Computed values

r²SCAN+rVV10 gives amorphous zirconium lanthanum oxide (Zr0.91La0.09O1.955) (remark: a learned potential made the glass) a Cahill-Pohl minimum thermal conductivity at 300 K of 1.0 W/(m K), a Cahill-Pohl minimum thermal conductivity at high temperature of 1.2 W/(m K), a longitudinal speed of sound of 5.84 km/s and a transverse speed of sound of 2.95 km/s.
r²SCAN+rVV10 gives amorphous aluminum hafnium strontium yttrium oxide (Hf/(Al+Hf+Sr+Y) = 0.25, Sr/(Al+Hf+Sr+Y) = 0.21, Y/(Al+Hf+Sr+Y) = 0.15) (remark: a learned potential made the glass) a Cahill-Pohl minimum thermal conductivity at 300 K of 0.94 W/(m K), a Cahill-Pohl minimum thermal conductivity at high temperature of 1.1 W/(m K), a longitudinal speed of sound of 5.17 km/s and a transverse speed of sound of 2.76 km/s.
r²SCAN+rVV10 gives a-IGTO (Sn:Ga:In = 39:37:24) (remark: a learned potential made the glass) a Cahill-Pohl minimum thermal conductivity at 300 K of 0.99 W/(m K), a Cahill-Pohl minimum thermal conductivity at high temperature of 1.1 W/(m K), a longitudinal speed of sound of 5.35 km/s and a transverse speed of sound of 2.75 km/s.
r²SCAN+rVV10 predicts that a-Se-Te-Ge (36 at.% Te and 13 at.% Ge, balance Se) (remark: a learned potential made the glass; its conductivities tend to be high) has a Cahill-Pohl minimum thermal conductivity at 300 K of 0.23 W/(m K), a Cahill-Pohl minimum thermal conductivity at high temperature of 0.23 W/(m K), a longitudinal speed of sound of 2.08 km/s and a transverse speed of sound of 1.12 km/s.
r²SCAN+rVV10 predicts that amorphous tin zinc tungsten oxide (Zn/(Sn+Zn+W) = 0.26, W/(Sn+Zn+W) = 0.07) (remark: a learned potential made the glass) has a Cahill-Pohl minimum thermal conductivity at 300 K of 0.92 W/(m K), a Cahill-Pohl minimum thermal conductivity at high temperature of 1.0 W/(m K), a longitudinal speed of sound of 5.05 km/s and a transverse speed of sound of 2.57 km/s.
r²SCAN+rVV10 gives a-Y2O3 (remark: a learned potential made the glass) a Cahill-Pohl minimum thermal conductivity at 300 K of 0.94 W/(m K), a Cahill-Pohl minimum thermal conductivity at high temperature of 1.1 W/(m K), a longitudinal speed of sound of 5.65 km/s and a transverse speed of sound of 2.96 km/s.
r²SCAN+rVV10 predicts that amorphous La39Si36Al25 oxide (remark: a learned potential made the glass) has a Cahill-Pohl minimum thermal conductivity at 300 K of 0.89 W/(m K), a Cahill-Pohl minimum thermal conductivity at high temperature of 1.0 W/(m K), a longitudinal speed of sound of 5.08 km/s and a transverse speed of sound of 2.65 km/s.
r²SCAN+rVV10 gives amorphous silicon lanthanum aluminum oxide (La/(Si+La+Al) = 0.24, Al/(Si+La+Al) = 0.16) (remark: a learned potential made the glass) a Cahill-Pohl minimum thermal conductivity at 300 K of 0.93 W/(m K), a Cahill-Pohl minimum thermal conductivity at high temperature of 1.0 W/(m K), a longitudinal speed of sound of 5.21 km/s and a transverse speed of sound of 2.89 km/s.
r²SCAN+rVV10 predicts that amorphous titanium tantalum niobium oxide (Ta/(Ti+Ta+Nb) = 0.21, Nb/(Ti+Ta+Nb) = 0.19) (remark: a learned potential made the glass) has a Cahill-Pohl minimum thermal conductivity at 300 K of 1.0 W/(m K), a Cahill-Pohl minimum thermal conductivity at high temperature of 1.1 W/(m K), a longitudinal speed of sound of 5.31 km/s and a transverse speed of sound of 2.86 km/s.
r²SCAN+rVV10 predicts that a-Te-Ge-In (24 at.% Ge and 20 at.% In, balance Te) (remark: a learned potential made the glass; its conductivities tend to be high) has a Cahill-Pohl minimum thermal conductivity at 300 K of 0.29 W/(m K), a Cahill-Pohl minimum thermal conductivity at high temperature of 0.29 W/(m K), a longitudinal speed of sound of 2.54 km/s and a transverse speed of sound of 1.39 km/s.
r²SCAN+rVV10 gives a-As-Se-Ge (35 at.% Se and 25 at.% Ge, balance As) (remark: a learned potential made the glass; its conductivities tend to be high) a Cahill-Pohl minimum thermal conductivity at 300 K of 0.34 W/(m K), a Cahill-Pohl minimum thermal conductivity at high temperature of 0.34 W/(m K), a longitudinal speed of sound of 2.67 km/s and a transverse speed of sound of 1.46 km/s.
r²SCAN+rVV10 gives a-Te-Si (28 at.% Si, balance Te) (remark: a learned potential made the glass; its conductivities tend to be high) a Cahill-Pohl minimum thermal conductivity at 300 K of 0.22 W/(m K), a Cahill-Pohl minimum thermal conductivity at high temperature of 0.22 W/(m K), a longitudinal speed of sound of 2.10 km/s and a transverse speed of sound of 1.14 km/s.